Simulation summary

## BeGaB (#216)
r²SCAN results
bulk modulus: 147 GPa

## LaScTe6 (#59)
r2SCAN+rVV10 results
width of the hyperbolic range of photon energy: 1.64 eV
chroma C*: 5
lightness L*: 73
redness a*: 4
yellowness b*: 4
least plasma energy over polarisations: 0.39 eV

## Ag2AuGa4 (#12)
PET-OMat-S (machine-learned potential) results
remark: without LO-TO splitting
highest zone-center phonon frequency: 190 cm-1

## Bi2TeS2 (#160)
r²SCAN results
shear modulus: 15 GPa
Young's modulus: 37 GPa

## LiCaH3 (#221)
PET-OMat-S+D3(BJ) (machine-learned potential) results
bulk modulus: 52 GPa

## K2LuAlO4 (#10)
HSE06+BSE results
remark: doubtful
binding energy of the lowest direct exciton: 0.746 eV
refractive index at 589 nm with excitons: 1.894

## MoSe2 (Pa-3)
SevenNet-l3i5 (machine-learned potential) results
highest zone-centre vibration of the computed cell: 209.1 cm⁻¹

## Pd2AuTe6 (#162), -2.4% equibiaxial strain in (0001)
PBEsol+DMFT results
calculated band gap: 0.00 eV